First-principles data

## orthorhombic BiCu₃S₃ [P2₁2₁2₁]
rVV10 results
volume of the unit cell (Z = 4): 554.4 Å³
volume per atom: 19.80 Å³

## monoclinic Nb₂Mo₃O₁₄ [P2₁/m]
r2SCAN+U results
unit cell volume (Z = 4): 1063 Å³
volume per atom: 13.99 Å³